We ran DFT-r2SCAN on hexagonal AlCu (No. 194) and found that its density of states within about 0.2 eV of the Fermi energy is 0.373 states/eV per atom and its average Fermi velocity is 10.69 10⁵ m/s.

When MnP-type PtSi is calculated with DFT-PBEsol, the density of states within about 0.2 eV of the Fermi energy is 0.225 states/eV per atom, the Voigt–Reuss–Hill shear modulus is 76.23 GPa, the VRH Young's modulus is 202.6 GPa, the Poisson's ratio from the Hill-averaged bulk and shear moduli is 0.329, the longitudinal sound velocity vl (polycrystalline) is 4.899 km s⁻¹ and the vt (polycrystal) is 2.475 km s⁻¹.